DFT results

[HSE06 with spin-orbit coupling where it matters, at 300 K] MnAlSi (P4/mmm), carriers: holes: m*_DOS,h (HSE06) = 3.16 mₑ
[HSE06 with spin-orbit coupling where it matters, at 300 K] BeGa2S4 (I-42m, tetragonal): m*_DOS,h (HSE06) = 1.33 mₑ